First-principles data

GaAl3PSb3 (Amm2), Se substituting for P, 25% Se | LDA | calculated E_gap (HOMO-LUMO) 0.000 eV